ScPd2Pb (space group Fm-3m) by r2SCAN → formation energy -0.69 eV per atom
U3Si2 (space group P4/mbm) by r2SCAN → nearest neighbours (Si–Si) 2.40 Å, nearest neighbours (U–Si) 2.92 Å
monoclinic Cr₂TaZrC₄ (chromium tantalum zirconium carbide) (space group P2/m, #10) by MACE-MPA-0 (machine-learned potential) (remark: not the ground state) → formation energy -0.28 eV per atom
orthorhombic ZnBe₂S₃ (zinc beryllium sulfide) (space group Fdd2, #43), S 2p3/2 photoelectron line by HSE06 → binding energy from the valence band top 160.38 eV
Sr2PbMnO6 (space group P21/c) by r2SCAN+U → electrons per atom (filled shells, Pb 6s) 0.9, band centre from the valence band top (filled shells, Pb 6s) -7.27 eV, electrons per atom (filled shells, Pb 6p) 0.9, band centre from the valence band top (filled shells, Pb 6p) -3.52 eV, electrons per atom (filled shells, Mn 3d) 4.8, band centre from the valence band top (filled shells, Mn 3d) -3.45 eV
monoclinic C₁₀H₂Br₂O₂S₂ (space group C2/c, #15) by vdW-DF3-opt2 → electron effective mass 3.84 electron masses
triclinic TiV₃O₈ (titanium vanadium oxide) (space group P1, #1) by r2SCAN+U (remark: without LO-TO splitting) → highest zone-center phonon 892 cm⁻¹
InGaAsSb (space group P-4m2) by PBEsol → lowest optical phonon at the zone centre (negative if imaginary) 39.61 cm⁻¹
β-AgVO₃ (space group Cm, #8) by r2SCAN → energy above hull 0.0 meV/atom, cohesive energy 5.07 eV/atom, density 5.51 g/cm³; vs measured: AgVO3 (orthorhombic): density 5200 kg/m³
orthorhombic Pd₂ZnSi (palladium zinc silicide) (space group Cmcm, #63) by r2SCAN → quadrupole coupling size (Zn) 5.46 MHz, highest NQR line (Zn) 1.46 MHz, field gradient Vzz (Si) -3.38 ×10²¹ V/m², field gradient's asymmetry (Si) 0.45
monoclinic AgGe₃Te₄ (space group Pm, #6) by r2SCAN+rVV10 → plasma frequency 3.66 eV, rms Fermi velocity 6.15 ×10⁵ m/s, resistivity times mean free path 23.7 ×10⁻¹⁶ Ω m², lowest plasma frequency 3.39 eV, highest plasma frequency 3.84 eV, resistivity times mean free path along best axis 21.8 ×10⁻¹⁶ Ω m²
tetragonal intermetallic Ba₂SrAg₃Bi₄ (space group P4̄m2, #115) by r2SCAN+rVV10 → states at the Fermi level per eV per atom of its element (Ba 5d) 0.12, states at the Fermi level per eV per atom of its element (Sr 4d) 0.037, states at the Fermi level per eV per atom of its element (Ag 4d) 0.033, states at the Fermi level per eV per atom of its element (Bi 6s) 0.019, states at the Fermi level per eV per atom of its element (Bi 6p) 0.22
trigonal Ca₃TeSe₂ (space group P3̄m1, #164) by r2SCAN+rVV10 → rms displacement along one axis at 298 K (Ca) 0.098 Å, rms displacement along one axis at 298 K (Te) 0.093 Å, rms displacement along one axis at 298 K (Se) 0.092 Å
orthorhombic CoPtO₃ (cobalt platinum oxide) (space group Cmmm, #65) by HSE06 → largest spin moment on one atom 2.740 μB
orthorhombic InGa₃AsBi₃ (space group Amm2, #38) by BEEF-vdW → bulk modulus 34 GPa
hexagonal Nd₃MnAlS₇ (neodymium manganese aluminum sulfide) (space group P6₃, #173) by r2SCAN → field gradient Vzz (Mn) -0.38 ×10²¹ V/m², field gradient's asymmetry (Mn) 0.00, quadrupole coupling size (Mn) 3.02 MHz, highest NQR line (Mn) 0.906 MHz, field gradient Vzz (Al) -0.32 ×10²¹ V/m², field gradient's asymmetry (Al) 0.00
MgHfSe3 (space group R-3) by r2SCAN → formation energy -1.46 eV per atom
TiAgAu4 (space group Pmmm) by r2SCAN + SOC → spin magnetisation 0.11 T
tetragonal intermetallic MoCrRh₆ (space group P4/mmm, #123) by r2SCAN → unscreened plasma energy of free electrons 5.86 eV, least unscreened plasma energy over polarisations 5.63 eV, lowest plasmon 9.53 eV, plasmonic quality −ε1/ε2 at 633 nm 0.38, sunlight absorbed by an opaque piece 27 %, daylight through a 10 nm film 9 %
tetragonal intermetallic AuBi (space group P4/mmm, #123) by LDA → theoretical band gap 0.00 eV
BaCa2LaIr (space group P4/mmm) by r2SCAN → absorption of a small sphere in water (400 to 700 nm) 26 μm²/μm³, absorption of a small sphere in water (700 to 1350 nm) 8.1 μm²/μm³
NpAl3 (space group Pm-3m) by r2SCAN → unscreened plasma energy of free electrons 3.66 eV, lowest plasmon 15.55 eV, sunlight absorbed by an opaque piece 42 %, daylight through a 10 nm film 18 %, mean interband ε2 from 800 to 2500 nm 35
Fe2GeO4 (space group I41/a) by r2SCAN+U → electrons per atom (filled shells, O 2p) 5.2, band centre from the valence band top (filled shells, O 2p) -4.58 eV
orthorhombic Sr₃Sn₂O₇ (100)/cubic InP (110) junction, coincidence cell 2 by r2SCAN+rVV10 → work of separation 0.554 J/m², shortest distance across 2.21 Å, interface dipole -2.01 eV
monoclinic ZnBeTe₂ (zinc beryllium telluride) (space group Cm, #8), temperature: 600 K by r2SCAN+rVV10 → lattice thermal conductivity within one 100 nm grain (a) 3.1 W/(m K), lattice thermal conductivity within one 100 nm grain (b) 4.8 W/(m K), lattice thermal conductivity within one 100 nm grain (c) 3.7 W/(m K)
tetragonal Ca₂MgAuN (calcium magnesium gold nitride) (space group P4/mmm, #123) by PBEsol → density of states within about 0.2 eV of the Fermi level 0.531 states/eV per atom, shear modulus (Hill average) 36.76 GPa, Young's modulus (Hill average) 93.15 GPa, elastic constant C11 126.2 GPa, elastic constant C12 26.55 GPa, elastic constant C13 41.40 GPa
rhombohedral Sc₈CTe₄S₃ (space group R3̄m, #166) by r2SCAN → bulk modulus 87 GPa
Pd9In2Bi (space group P4/mmm) by r2SCAN → shear modulus 43.5 GPa, Young's modulus 119 GPa, Poisson ratio 0.37, density 11.8 g/cm³, hydrostatic bulk modulus 155 GPa, universal anisotropy index 1.3
tetragonal intermetallic TaCr₂Ga (space group P4/mmm, #123) by r2SCAN → density of states within about 0.2 eV of the Fermi level 0.571 states/eV per atom, mean Fermi velocity 3.404 10⁵ m/s, spin polarisation near the Fermi level -55.28 %, largest spin moment on one atom 2.294 μB
tetragonal AgCu₂AsTe₄ (space group I4̄2m, #121) by r2SCAN+rVV10 → magnetic moment 0.00 μB per atom
tetragonal MoRu₃Si₂ (molybdenum ruthenium silicide) (space group P4/mmm, #123) by optB88-vdW → theoretical band gap 0.00 eV
TaRh (space group P4/nmm), neutral Ta vacancy, 32-atom cell by r2SCAN → mean outward shift of the defect site's first shell of neighbours -0.092 Å, largest shift of a host atom 0.347 Å